{"compound": "TiTaN2O", "space_group": "Fmmm", "method": "PBEsol", "remark": "another spin order may be lower", "net magnetic moment [μB per formula unit]": 0.88}
{"compound": "KNa3Li2AlAs3", "space_group": "P-1", "method": "r2SCAN", "net magnetic moment [μB per formula unit]": 0.00}
{"compound": "YMnSi", "space_group": "P4/nmm", "method": "r2SCAN", "net magnetic moment [μB per formula unit]": 0.00}
{"compound": "NiPd5Cu2", "space_group": "Pbam", "method": "r2SCAN", "net magnetic moment [μB per formula unit]": 2.0}
{"compound": "Rb3AgF7", "space_group": "P4/mbm", "method": "r2SCAN", "net magnetic moment [μB per formula unit]": 0.00}
{"compound": "KEu2Cl7", "space_group": "P21/c", "method": "HSE06", "remark": "the magnetic order is undecided", "net magnetic moment [μB per formula unit]": 12.0}
{"compound": "VCr2Fe6", "space_group": "Immm", "method": "PBEsol", "remark": "doubtful; another spin order may be lower", "net magnetic moment [μB per formula unit]": 10.39}
{"compound": "Cd2ZnTe3", "space_group": "Imm2", "method": "r2SCAN+rVV10", "net magnetic moment [μB per formula unit]": 0.00}
{"compound": "ScFe6Co6", "space_group": "Immm", "method": "r2SCAN", "net magnetic moment [μB per formula unit]": 26.29}
{"compound": "Mn6(P3O10)(P2O7)2", "space_group": "P21/m", "method": "r2SCAN+U", "net magnetic moment [μB per formula unit]": 29.00}
{"compound": "Hf3TiCr8", "space_group": "P3m1", "method": "r2SCAN", "net magnetic moment [μB per formula unit]": 0.00}
{"compound": "LiNbO3-type LiReO3", "method": "r2SCAN", "net magnetic moment [μB per formula unit]": 0.00}
{"compound": "MnPd2Cu", "space_group": "Fm-3m", "method": "r2SCAN", "net magnetic moment [μB per formula unit]": 4.6}
{"compound": "Ca5Fe3O12", "space_group": "P1", "method": "r2SCAN", "remark": "the magnetic order is undecided", "net magnetic moment [μB per formula unit]": 0.00}
{"compound": "CaV2O6 (calcium metavanadate)", "space_group": "C2/m", "method": "r2SCAN", "net magnetic moment [μB per formula unit]": 0.00}
{"compound": "Sr3MnSi2O8", "space_group": "C2/c", "method": "r2SCAN", "remark": "another spin order may be lower", "net magnetic moment [μB per formula unit]": 4.98}
{"compound": "Ti3P-type Ta3Ge", "method": "r2SCAN+rVV10", "net magnetic moment [μB per formula unit]": 0.00}
{"compound": "BiRhO3", "space_group": "Cmcm", "method": "r2SCAN+rVV10", "net magnetic moment [μB per formula unit]": 0.00}
{"compound": "YScMg6", "space_group": "P-43m", "method": "r2SCAN", "net magnetic moment [μB per formula unit]": 0.00}
{"compound": "GdYIr3Ga", "space_group": "R3m", "method": "PBEsol+U", "net magnetic moment [μB per formula unit]": 7.14}
{"compound": "Cr2Co3Ir3", "space_group": "Amm2", "method": "r2SCAN", "net magnetic moment [μB per formula unit]": 1.4}
{"compound": "ScSb2CoO6", "space_group": "C2/c", "method": "r2SCAN", "net magnetic moment [μB per formula unit]": 0.00}
{"compound": "Mg4Co3IrSn4", "space_group": "I-42m", "method": "LDA", "net magnetic moment [μB per formula unit]": 0.37}
{"compound": "Ca3Y4Te5Cl8", "space_group": "C2/m", "method": "r2SCAN", "net magnetic moment [μB per formula unit]": 0.00}
{"compound": "Mn3ReO6", "space_group": "P1", "method": "r2SCAN+U", "net magnetic moment [μB per formula unit]": 0.00}
{"compound": "BiVSe4", "space_group": "P-6m2", "method": "LAK", "remark": "another spin order may be lower", "net magnetic moment [μB per formula unit]": 1.04}
{"compound": "K2HgSnSe4", "space_group": "I-42m", "method": "r2SCAN", "net magnetic moment [μB per formula unit]": 0.00}
{"compound": "PrFe2B6", "space_group": "Cmmm", "method": "PBE", "remark": "4f moments left out", "net magnetic moment [μB per formula unit]": 0.00}
{"compound": "Ba6La3Cu6Ta3O25", "space_group": "Pmmm", "method": "r2SCAN", "net magnetic moment [μB per formula unit]": 0.00}
{"compound": "K2LiMnF6", "space_group": "I4/mmm", "method": "r2SCAN+U", "remark": "the magnetic order is undecided", "net magnetic moment [μB per formula unit]": 4.0}
{"compound": "CaLa7Bi7TeO32", "space_group": "P2", "method": "r2SCAN", "net magnetic moment [μB per formula unit]": 0.00}
{"compound": "FeCoO4", "space_group": "P2/m", "method": "PBE+D3(BJ)", "remark": "another spin order may be lower", "net magnetic moment [μB per formula unit]": 3.00}